Computed values

Calculations on the random-alloy phase of CuAl$_{x}$In$_{1-x}$Se$_{2}$ (x = 0.125) (I$\bar{4}$2d) with r2SCAN yield a mean nearest neighbour distances (Al–Se) of 2.43 Å and a mean nearest neighbour distances (In–Se) of 2.62 Å.